compound & symmetry & theory & result \\
\hline
KZn2Po2 & P1 & r²SCAN & unit cell volume 2570 Å³; number of formula units Z 16; volume per atom 32.13 Å³ \\
double perovskite tricalcium tellurate & - & r²SCAN & volume of the unit cell 259.6 Å³; number of formula units Z 2 \\
CaU$_{3}$O$_{10}$ & #1 & r²SCAN & cell volume 229.3 Å³; number of formula units Z 1 \\
C15 HfCo2 & Fd-3m & r2SCANh & cell volume 331.9 Å³; number of formula units Z 8 \\